Simulation summary

* CdZn₂STe₂ (space group C222): MACE-MPA-0 (machine-learned potential) volume of the unit cell (12 atoms) 303.5 Å³, volume per atom 25.29 Å³
* Pr2CuSb4 (space group P-4m2): r²SCAN+rVV10 volume of the unit cell (Z = 1) 188.2 Å³, volume per atom 26.89 Å³
* LaRh₆GeSi₃ (space group P6̄m2): r2SCAN meta-GGA volume of the unit cell 165.4 Å³, number of formula units Z 1, volume per atom 15.04 Å³
* PbPt₂O₄ (space group P1̄): r2SCAN meta-GGA volume of the unit cell 186.6 Å³, number of atoms in the cell 14
* TaAg₂Cu₃ (space group P4mm): HSEsol+SOC volume of the unit cell 85.70 Å³, number of atoms in the cell 6
* half-Heusler ScPdBi (space group F-43m): r2SCAN meta-GGA volume of the unit cell (12 atoms) 270.7 Å³
* Sb₄GaVSe₁₀ (space group Cm): PET-MAD-S 1.6 (machine-learned potential) volume of the unit cell 924.2 Å³, number of formula units Z 2, volume per atom 28.88 Å³
* Pb₂SeTe (space group R3̄m): DFT-LDA volume of the unit cell (hexagonal axes) 353.6 Å³, number of atoms in the cell 12
* TaW2MoSi8 (space group Cmmm): DFT-LDA volume of the unit cell (Z = 2) 321.0 Å³
* YCuGa₂ (space group Cmmm): r2SCAN meta-GGA volume of the unit cell (16 atoms) 292.6 Å³
* cadmium selenide (CdSe) (space group P6₃/mmc): PBE+D3(BJ) volume of the unit cell 91.63 Å³, number of atoms in the cell 4
* La2Zn3Al6 (space group P-62m): r2SCAN meta-GGA volume of the unit cell (Z = 1) 222.0 Å³
* HgPt3S4 (space group P21/c): r²SCAN+rVV10 volume of the unit cell (Z = 2) 314.1 Å³
* FeAl (space group Pm-3m): optB86b-vdW (remark: doubtful: the cell isn't fully relaxed) volume of the unit cell 23.25 Å³, number of formula units Z 1
* FeNiB (space group Fmmm): GGA-PBEsol volume of the unit cell 205.5 Å³, number of atoms in the cell 24, volume per atom 8.565 Å³
* Sc4PdZnGa2 (space group R-3m): r2SCAN meta-GGA volume of the unit cell (hexagonal axes) 442.8 Å³, number of atoms in the cell 24, volume per atom 18.45 Å³
* CoCuPt₈ (space group Cmmm): r2SCAN meta-GGA volume of the unit cell (Z = 2) 292.0 Å³
* Sn5SeS4 (space group Cmc21): r2SCAN meta-GGA volume of the unit cell 1056 Å³, number of formula units Z 4, volume per atom 26.41 Å³
* Hf₃ZrO₈ (space group C2/m): PET-OMat-S+D3(BJ) (machine-learned potential) volume of the unit cell 302.9 Å³, number of formula units Z 2
* HgCu2SbSe4 (space group I-42m): GGA-PBEsol volume of the unit cell 397.2 Å³, number of atoms in the cell 16, volume per atom 24.82 Å³
* Ba₄P₂O (space group Cmce): r²SCAN+rVV10 volume of the unit cell 880.0 Å³, number of formula units Z 4
* SiGe₂ (space group P3̄m1): PET-MAD-S 1.6 (machine-learned potential) volume of the unit cell 131.4 Å³, number of atoms in the cell 6, volume per atom 21.89 Å³
* Zn₆S₃SeTe₂ (space group Cm): GGA-PBEsol volume of the unit cell (24 atoms) 538.9 Å³
* VMnNi6 (space group P4/mmm): r²SCAN+rVV10 volume of the unit cell (Z = 1) 87.36 Å³, volume per atom 10.92 Å³